First-principles data

* Na5TaS4Br2 in Amm2: r2SCAN+rVV10 electron density of states mass 2.2 m_e, effective density of conduction states at 300 K 8e+19 per cm³, distance to the next conduction band 0.02 eV, hole mass 1.4 m_e, hole density of states mass 2.6 m_e, effective density of valence states at 300 K 1.1e+20 per cm³
* α-elemental chromium, ISPIN = 1: r2SCAN meta-GGA formation energy 0.3 eV per atom
* C7H14Cl2N4O2Zn in P-1: r2SCAN+rVV10 mean Bader charge (Zn) 1.21 e, mean Bader charge (C) 0.69 e, mean Bader charge (O) -0.98 e, mean Bader charge (N) -1.18 e, mean Bader charge (H) 0.15 e, mean Bader charge (Cl) -0.69 e
* Ca2MoF8 in C2/m: r2SCAN+U elastic constant (C46) 8.4 GPa
* Ca6SnS8 in Fm-3m: MS-B86bl hole mass (harmonic mean over directions) 0.641 m_e
* Li2Cr(CO3)(PO4) in P21: r2SCAN+U shifted to the HSE06 gap onset of direct absorption at 1 per μm 5.24 eV, calculated onset above band gap 0.05 eV, onset of direct absorption at 10 per μm 6.30 eV, direct absorption at 589 nm 0.00 per μm, efficiency of an ideal solar cell 0.5 μm thick by direct absorption 0.0 %
* CoPtSe4 in P2/m, sheet, 1 layer: r2SCAN+rVV10 cleavage energy 0.7 J/m²
* Y3Pd2Ag in P4/mmm: r2SCAN meta-GGA plasma frequency 5.27 eV, rms Fermi velocity 6.17 ×10⁵ m/s, resistivity times mean free path 11.3 ×10⁻¹⁶ Ω m², lowest plasma frequency 4.59 eV, highest plasma frequency 5.58 eV, resistivity times mean free path along best axis 10.3 ×10⁻¹⁶ Ω m²
* AsP5 in Cm, C on P's site, site 2a at 0.6 0 0.7: r2SCAN+rVV10 with HSE06 band edges transition level above valence band (0/-1) 0.05 eV, transition level below conduction band (0/-1) 0.72 eV
* monoclinic magnesium molybdate (110)/cubic indium phosphide (110) heterojunction: r2SCAN+rVV10 with HSE06 band edges valence offset (film less substrate) -2.73 eV, conduction offset (film less substrate) 0.999 eV
* double perovskite lanthanum magnesium titanate: r2SCANh electronic permittivity 4.56
* Ba3Sr4O7 in Immm, Sr_i, growth conditions most conducive to defect formation: r2SCAN with HSE06 band edges (remark: further charges may be stable) formation energy with Fermi level at valence band top (charge 0) 6.01 eV
* C30H36Br2N2S4 in P-1: TM (remark: doubtful: it includes the strain energy of another functional's geometry) formation energy -0.1 eV per atom
* double perovskite La2CoPtO6: r2SCAN+U rms displacement along one axis at 298 K (La) 0.076 Å, rms displacement along one axis at 298 K (Co) 0.071 Å, rms displacement along one axis at 298 K (Pt) 0.057 Å, rms displacement along one axis at 298 K (O) 0.087 Å
* Sr3Al3Ge2SbO14 in P321, Al vacancy: r2SCAN with HSE06 band edges emission width at 300 K (electron capture at charge -2) 0.75 eV
* WInO4 in Cmmm, -2% uniaxial strain along [010]: DFT (PBEsol) volume 12 Å³ per atom
* Ti3Ta3Al2C4 in P-3m1: HSE06 hybrid DFT formation energy -0.8 eV per atom
* Y3Ag3SnS8 in R-3m, 119Sn Mössbauer resonance: r2SCAN meta-GGA isomer shift against CaSnO3 or SnO2 (Sn) 1.14 mm/s, quadrupole splitting (Sn) 0.13 mm/s, field gradient Vzz (Sn) -1.55 ×10²¹ V/m², field gradient's asymmetry (Sn) 0.00
* Al3InN2PAs in Pmm2: DFT-LDA (remark: doubtful: it includes the strain energy of another functional's geometry) energy of mixing from In4N2PAs and Al4N2PAs in the Pmm2 structure -7.083 meV/atom
* La2RhAuCd4 in Amm2: r2SCAN meta-GGA states at the Fermi level 0.42 per eV per atom
* AgPd2Te4 in P2/m: r2SCAN+rVV10 mean Bader basin volume (Ag) 19.1 Å³, mean Bader basin volume (Pd) 18.4 Å³, mean Bader basin volume (Te) 29.0 Å³
* Ge3PO4F3 in P1: DSH calculated smallest direct gap 7.347 eV
* Mn2Pd4Pt3 in C2/m: r2SCAN meta-GGA elastic constant (C44) 88.2 GPa, elastic constant (C55) 57.6 GPa, elastic constant (C66) 99.2 GPa, elastic constant (C15) 25.2 GPa, elastic constant (C25) -3.4 GPa, elastic constant (C35) -29.7 GPa
* 1T-titanium disulphide: r2SCAN+rVV10 nearest neighbours (Ti–S) 2.42 Å